We ran r²SCAN+U on MgNi2O4 (Pmmn) and found that its ΔE_hull is 105 meV/atom, its total DOS at the Fermi energy is 0.03 per eV per atom, its bare electronic specific heat coefficient γ is 0.49 mJ/(mol K²) and its density is 4.89 g cm⁻³.
We ran r²SCAN on FeNi2Zn (I4/mmm) and found that its ΔE_hull is 13 meV/atom, its cohesive energy is 4.03 eV atom⁻¹, its total DOS at the Fermi energy is 0.29 per eV per atom, its bare electronic specific heat coefficient γ is 2.76 mJ/(mol K²) and its density is 8.65 g cm⁻³.
We ran r²SCAN+rVV10 on FeTaSe2 (P21/c) and found that its ΔE_hull is 165 meV/atom, its cohesive energy is 5.22 eV atom⁻¹, its total DOS at the Fermi energy is 0.15 per eV per atom, its bare electronic specific heat coefficient γ is 1.44 mJ/(mol K²), its density is 8.16 g cm⁻³ and its ΔH_f (incl. SOC) is -0.553 eV atom⁻¹.
When Ba3TaP4 (Pnma) is calculated with r²SCAN+rVV10, the ΔE_hull is 47 meV/atom, the cohesive energy is 4.80 eV atom⁻¹, the total DOS at the Fermi energy is 0.12 per eV per atom, the bare electronic specific heat coefficient γ is 2.24 mJ/(mol K²), the density is 5.16 g cm⁻³ and the ΔH_f (incl. SOC) is -1.148 eV atom⁻¹.
We ran PET-OMAD-S (machine-learned potential) on ordered In0.5Ga0.5P0.5As0.5 (P2221) and found that its min. optical phonon freq. at Γ (imag. as negative) is 50.31 cm-1, its mean coefficient of linear thermal expansion at T = 300 K is 4.577 ppm/°C, its Grüneisen parameter at 300 K is 0.553, its C_p at 300 K is 46.12 J/(mol K) and its absolute entropy at 298.15 K is 67.26 J/(mol K).
We ran r²SCAN on thortveitite-type yttrium pyrosilicate (Y2Si2O7) and found that its phonon entropy S_ph(50 K) is 10 J/(mol K), its phonon entropy S_ph(100 K) is 42 J/(mol K), its phonon entropy S_ph(200 K) is 117 J/(mol K), its phonon entropy S_ph(298 K) is 183 J/(mol K), its phonon entropy S_ph(600 K) is 336 J/(mol K) and its phonon entropy S_ph(1000 K) is 464 J/(mol K).
We ran r²SCAN+rVV10 on CrSeS (P63mc) and found that its phonon entropy S_ph(50 K) is 5.7 J/(mol K), its phonon entropy S_ph(100 K) is 21.6 J/(mol K), its phonon entropy S_ph(200 K) is 54.3 J/(mol K), its phonon entropy S_ph(298 K) is 79.5 J/(mol K), its phonon entropy S_ph(600 K) is 128.7 J/(mol K) and its phonon entropy S_ph(1000 K) is 166.2 J/(mol K).
We ran PBEsol+DMFT on HfTi2In3 (P-3m1) and found that its electronic specific-heat coefficient γ is 16.140 mJ/(mol K²).
When non-crystalline FeNbB (atomic ratio Fe:Nb:B = 60:15:25) is calculated with r²SCAN (remark: a learned potential made the glass), the vibrational contribution to the entropy at 300 K is 2.90 k_B per atom and the vibrational zero-point energy is 52.2 meV/atom.
We ran r²SCAN+rVV10 on Sr2GaSnBi (Pmmn) and found that its ΔE_hull is 67 meV/atom, its cohesive energy is 3.33 eV atom⁻¹, its total DOS at the Fermi energy is 0.20 per eV per atom, its bare electronic specific heat coefficient γ is 2.30 mJ/(mol K²), its density is 5.78 g cm⁻³ and its ΔH_f (incl. SOC) is -0.736 eV atom⁻¹.
We ran r²SCAN on Pd3PtAu2 (P4/mmm) and found that its ΔE_hull is 22 meV/atom, its cohesive energy is 4.20 eV atom⁻¹, its total DOS at the Fermi energy is 0.73 per eV per atom, its bare electronic specific heat coefficient γ is 10.38 mJ/(mol K²), its density is 15.9 g cm⁻³ and its ΔH_f (incl. SOC) is -0.075 eV atom⁻¹.
When Y2RhIrSi4 (Amm2) is calculated with r²SCAN, the ΔE_hull is 31 meV/atom, the cohesive energy is 5.93 eV atom⁻¹, the total DOS at the Fermi energy is 0.40 per eV per atom, the bare electronic specific heat coefficient γ is 7.60 mJ/(mol K²), the density is 6.83 g cm⁻³ and the ΔH_f (incl. SOC) is -0.992 eV atom⁻¹.